DFT results

monoclinic Y2Mg3Pd2 [C2/m, #12] by r2SCAN → cell volume (Z = 2) 305.6 Å³, volume per atom 21.83 Å³